Simulation summary

crystal & symmetry & theory & volume of the unit cell (88 atoms) [Å³] \\
\hline
monoclinic SrGa₈Ge₃Br₃₂ & C2/m, No. 12 & rev-vdW-DF2 & 2959 \\